Within MS0, Ta$_{2}$RuAl (Immm, No. 71) is found to have a calculated E$_{g}$ of 0.00 eV.
Within r²SCANh, Li$_{7}$SbO$_{6}$ (R3, No. 146) is found to have a calculated E$_{g}$ of 5.60 eV.
Within G0W0 from HSE06, In4Te3 (Pnnm) (on the r2SCAN+rVV10 structure) is found to have a calculated E$_{g}$ of 0.66 eV. In experiments on In4Te3 (Pnnm), the band gap is 0.48 eV (In4Se3 type, orthorhombic, direct).
The (11-20) surface of Sn3SeTe2 (P-3m1) (4.4 Å film) was studied in DFT-HSE06, where its calculated E$_{g}$ equals 1.51 eV.